crystal	space group	case	method	remark	result
gadolinium(III) oxide	#167	-	r²SCAN and HSE06	-	position of the strongest infrared absorption band 262 1/cm; intensity of the strongest IR band 2162 km/mol; total IR intensity 4506 km/mol; max. polar LO freq. 595 1/cm
Ba3FeRhO6	#167	-	HSE06	-	computed smallest direct band-gap energy Eg,dir 3.00 eV
Sc0.246Y0.754N	#225	random substitutional alloy	r²SCAN	-	average Sc–N bond length 2.35 Å; average Y–N bond length 2.42 Å
Rb6As2TeSe3S4	#11	-	HSE06	-	formation energy -0.9 eV per atom
LaPdSi	#187	-	PBEsol	-	lowest zone-center optical phonon frequency (negative if imaginary) 94.16 1/cm
δ-YDS	#62	evaluated at temperature T = 600 K	r²SCAN	-	lattice thermal conductivity along the a axis 2.8 W/(m K); lattice thermal conductivity along the b axis 3.4 W/(m K); lattice thermal conductivity along the c axis 3.1 W/(m K)
CO2	Pa-3	at 4 GPa	r²SCAN+D3(BJ)	doubtful	direction-averaged hole mass mh (harmonic mean) 3.272 m_0
Ce2SbON	#119	-	r²SCAN	-	absolute value of the nuclear quadrupole coupling constant of oxygen 0.177 MHz; highest NQR transition frequency for O 0.053 MHz; electric field gradient (EFG) Vzz at nitrogen nuclei 0.40 ×10²¹ V/m²; N-site field-gradient asymmetry parameter 0.00; absolute value of the nuclear quadrupole coupling constant of nitrogen 0.198 MHz; highest NQR transition frequency for N 0.148 MHz